Simulation summary

We ran PBEsol+DMFT on Mg₆Ni₂Ag (P3̄m1) and found that its electronic specific-heat coefficient γ is 10.935 mJ/(mol K²).